Task: estimate the DFT-PBEsol result for a (010) slab of Mn2TiS4 in #8 (film 6.4 angstroms in thickness).
Answer: net magnetic moment 0.83 μB/atom

Task: estimate the LAK result for MgTaCo2 in #225 (at the lattice parameters of MgZrCo2).
Answer: net magnetic moment 0.29 μB/atom